{"formula": "Bi1 Zr2", "sg": "Cmcm, orthorhombic", "xc": "r2SCAN", "mean Bader charge (Zr) [e]": 0.65, "mean Bader charge (Bi) [e]": -1.30}
{"formula": "Mg1 O1 Sc2", "sg": "R3m, rhombohedral", "xc": "r2SCAN", "mean Bader charge (Sc) [e]": 1.12, "mean Bader charge (Mg) [e]": 0.16, "mean Bader charge (O) [e]": -1.61}